DFT results

MgMnSi₂O₆ in No. 15; r2SCAN+U and HSE06; highest polar longitudinal frequency: 1131 cm-1
film of Ag₂ZnSiS₄(010) on Na₃As(101̄1); r2SCAN+rVV10 with HSE06 band edges; valence offset (film less substrate): -1.43 eV; conduction offset (film less substrate): 0.83 eV
C₁₈H₂₀CdN₆O₈ in No. 2; r2SCAN+rVV10; electron density of states mass: 8.8 m_e; effective density of conduction states at 300 K: 6.6e+20 per cm³; distance to the next conduction band: 0.28 eV; hole mass: 6.3 m_e; hole density of states mass: 7.7 m_e; effective density of valence states at 300 K: 5.4e+20 per cm³
Ca2SeI2 in R-3m; HSE06+D3; volume: 32.2 Å³/atom
ordered Ba₀.₅Sr₀.₅Pt in No. 187; DFT (r2SCAN); reflectance (450 nm): 37 %; reflectance (550 nm): 29 %; reflectance (633 nm): 30 %; reflectance (650 nm): 31 %
Ca₂AuAs in No. 38; r2SCAN+rVV10; volume: 24.3 Å³/atom
CaLaMg₂In₂ in No. 164; DFT (r2SCAN); states at the Fermi level per eV per atom of its element (Ca 3d): 0.44; states at the Fermi level per eV per atom of its element (La 5d): 0.71; states at the Fermi level per eV per atom of its element (La 4f): 0.090; states at the Fermi level per eV per atom of its element (In 5s): 0.015; states at the Fermi level per eV per atom of its element (In 5p): 0.62
Ti₂CuHg₂ in No. 139; r2SCAN+rVV10; net magnetic moment: 0.48 μB/atom